DFT results

compound & method & remark & result \\
\hline
Ag-substituted Cu₉Al₄ (14 of 36 Cu sites) & DFT-r2SCAN & it fails the test of stability & relative formation volume ΔV_f/V_elements -2.73 %; enthalpy of formation -0.131 eV/atom; reaction energy for formation from competing phases 0.041 eV/atom \\
Ni-substituted AgIn (2 of 10 Ag sites) & DFT-r2SCAN & it fails the test of stability & relative formation volume ΔV_f/V_elements -5.72 %; enthalpy of formation -0.0038 eV/atom; reaction energy for formation from competing phases 0.0923 eV/atom \\
Al-substituted Ag₅Zn₈ (3 of 16 Zn sites) & DFT-r2SCAN & - & relative formation volume ΔV_f/V_elements -0.699 %; enthalpy of formation -0.0166 eV/atom; reaction energy for formation from competing phases 0.016 eV/atom \\
Ga-substituted Pd₈Al₂₁ (21 of 42 Al sites) & DFT-r2SCAN & it fails the test of stability & relative formation volume ΔV_f/V_elements -6.35 %; enthalpy of formation -0.467 eV/atom; reaction energy for formation from competing phases 0.075 eV/atom \\
PdSn3 with Ni on 4 of 8 Pd sites and Pb on 10 of 24 Sn sites & DFT-r2SCAN & it fails the test of stability & relative formation volume ΔV_f/V_elements -5.49 %; enthalpy of formation -0.162 eV/atom; reaction energy for formation from competing phases 0.067 eV/atom \\
Ga-substituted CuAl (2 of 10 Al sites) & DFT-r2SCAN & - & relative formation volume ΔV_f/V_elements -2.08 %; enthalpy of formation -0.211 eV/atom; reaction energy for formation from competing phases 0.0013 eV/atom \\
Au5Sn with Ni on 8 of 20 Au sites and Sb on 2 of 4 Sn sites & DFT-r2SCAN & it fails the test of stability & relative formation volume ΔV_f/V_elements -7.11 %; enthalpy of formation 0.0279 eV/atom; reaction energy for formation from competing phases 0.1257 eV/atom \\
Co-substituted Cu₂Al₃ (4 of 8 Cu sites) & DFT-r2SCAN & - & relative formation volume ΔV_f/V_elements -0.699 %; enthalpy of formation -0.383 eV/atom; reaction energy for formation from competing phases -0.022 eV/atom \\
AuSn₄ with platinum occupying 1 out of 4 gold sites and antimony occupying 8 out of 16 tin sites & DFT-r2SCAN & it fails the test of stability & relative formation volume ΔV_f/V_elements 1.67 %; enthalpy of formation -0.0698 eV/atom; reaction energy for formation from competing phases 0.094 eV/atom \\
Cu7In3 with Zn on 6 of 28 Cu sites and Ga on 2 of 12 In sites & DFT-r2SCAN & - & relative formation volume ΔV_f/V_elements -9.19 %; enthalpy of formation -0.0519 eV/atom; reaction energy for formation from competing phases 0.017 eV/atom \\
Ni-substituted Ag₃Sn (4 of 18 Ag sites) & DFT-r2SCAN & it fails the test of stability & relative formation volume ΔV_f/V_elements -7.32 %; enthalpy of formation 0.00485 eV/atom; reaction energy for formation from competing phases 0.102 eV/atom \\
In-substituted PtAl (2 of 12 Al sites) & DFT-r2SCAN & - & relative formation volume ΔV_f/V_elements -8.20 %; enthalpy of formation -0.988 eV/atom; reaction energy for formation from competing phases 0.036 eV/atom \\
Ag3Sn with Cu on 4 of 18 Ag sites and Pb on 3 of 6 Sn sites & DFT-r2SCAN & it fails the test of stability & relative formation volume ΔV_f/V_elements -4.12 %; enthalpy of formation 0.0723 eV/atom; reaction energy for formation from competing phases 0.085 eV/atom \\
Fe-substituted Cu₉In₄ (4 of 36 Cu sites) & DFT-r2SCAN & - & relative formation volume ΔV_f/V_elements -8.93 %; enthalpy of formation 0.0303 eV/atom; reaction energy for formation from competing phases 0.063 eV/atom \\
CuBi with platinum occupying 1 out of 12 copper sites and aluminum occupying 1 out of 12 bismuth sites & DFT-r2SCAN & it fails the test of stability & relative formation volume ΔV_f/V_elements -4.87 %; enthalpy of formation 0.0507 eV/atom; reaction energy for formation from competing phases 0.1431 eV/atom \\
Pt-substituted AgIn₂ (4 of 8 Ag sites) & DFT-r2SCAN & it fails the test of stability & relative formation volume ΔV_f/V_elements -6.93 %; enthalpy of formation -0.266 eV/atom; reaction energy for formation from competing phases 0.060 eV/atom \\
solid PtZn & DFT-r2SCAN & - & relative formation volume ΔV_f/V_elements -4.80 %; enthalpy of formation -122.0 kJ/mol; reaction energy for formation from competing phases -30 kJ/mol; E 192 GPa; B_0 197 GPa; shear modulus 72 GPa \\
solid PdGa & DFT-r2SCAN & - & relative formation volume ΔV_f/V_elements -13.55 %; enthalpy of formation -128.06 kJ/mol; reaction energy for formation from competing phases -20.38 kJ/mol; E 151.700 GPa; B_0 147.8 GPa; shear modulus 57.1 GPa \\
Sb-substituted Cu₇In₃ (5 of 12 In sites) & DFT-r2SCAN & it fails the test of stability & relative formation volume ΔV_f/V_elements -10.30 %; enthalpy of formation 0.0371 eV/atom; reaction energy for formation from competing phases 0.1056 eV/atom \\
Ga-substituted Cu₇In₃ (2 of 12 In sites) & DFT-r2SCAN & - & relative formation volume ΔV_f/V_elements -9.45 %; enthalpy of formation -0.0482 eV/atom; reaction energy for formation from competing phases 0.0025 eV/atom \\
Ag₃Sn with gold occupying 5 out of 18 silver sites and bismuth occupying 1 out of 6 tin sites & DFT-r2SCAN & - & relative formation volume ΔV_f/V_elements -5.63 %; enthalpy of formation -0.0315 eV/atom; reaction energy for formation from competing phases 0.049 eV/atom \\
Cu-substituted Ag₃In (3 of 15 Ag sites) & DFT-r2SCAN & - & relative formation volume ΔV_f/V_elements -6.24 %; enthalpy of formation -0.00973 eV/atom; reaction energy for formation from competing phases 0.036 eV/atom \\
Pd13Pb9 & DFT-r2SCAN & - & relative formation volume ΔV_f/V_elements -10.87 %; enthalpy of formation -599.1 kJ/mol; reaction energy for formation from competing phases 20.9 kJ/mol; E 61.100 GPa; B_0 104.9 GPa; shear modulus 21.8 GPa \\
Pt-substituted Fe₃Al (2 of 15 Fe sites) & DFT-r2SCAN & - & relative formation volume ΔV_f/V_elements -5.28 %; enthalpy of formation -0.2924 eV/atom; reaction energy for formation from competing phases 0.0353 eV/atom \\